DFT results

Formula & Symmetry & Method & Result \\
\hline
L21 VFe2Ga & - & LDA & volume of the conventional unit cell 174.4 Å³; number of formula units Z 4 \\
NbWO4 & Cmmm & r2SCAN & volume of the conventional unit cell 136.8 Å³; number of atoms in the cell 12 \\
Li3VO4 & Pmn21 & r2SCAN & volume of the conventional unit cell 168.6 Å³; number of atoms in the cell 16 \\
zirconium selenide ZrSe & P63/mmc & SOGGA & volume of the conventional unit cell (Z = 2) 76.29 Å³; volume per atom 19.07 Å³ \\
tristrontium aluminate (Sr3Al2O6) & P21/c & r2SCAN & volume of the conventional unit cell 310.6 Å³; number of formula units Z 2 \\
strontium calcium sulfide Sr4CaS5 & I4/mmm & AM05 & volume of the conventional unit cell 521.6 Å³; number of formula units Z 2 \\
samarium iron germanide Sm3Fe4Ge13 & P42/mmc & r2SCAN & volume of the conventional unit cell (Z = 2) 695.6 Å³ \\
β-quartz GeO2 & P6222 & r2SCAN & volume of the conventional unit cell 147.8 Å³; number of atoms in the cell 9 \\
gallium aluminum antimonide Ga2AlSb3 & P3m1 & r2SCAN & volume of the conventional unit cell (6 atoms) 174.5 Å³; volume per atom 29.09 Å³ \\
Ca4Pt intermetallic & Pm-3m & HSE06 & volume of the conventional unit cell 184.8 Å³; number of atoms in the cell 5; volume per atom 36.96 Å³ \\
Ra2P2S6 & R-3m & r2SCAN+rVV10 & volume of the conventional unit cell (hexagonal axes, 30 atoms) 771.9 Å³ \\
Ca6S5 & C2/m & PET-MAD-S 1.6+D3(BJ) (machine-learned potential) & volume of the conventional unit cell 538.0 Å³; number of formula units Z 2; volume per atom 24.45 Å³ \\